formula & symmetry & system & theory & peak figure of merit with electrons at 600 K for the lattice scaled from 300 K \\
\hline
La₃SbN₂ & P2₁/m & temperature: 300 & derived from AMSET without the carriers' screening of phonons (r2SCAN's bands fitted to HSE06's, with spin-orbit coupling), and from the phonons' Boltzmann equation (r2SCAN) & 0.34 \\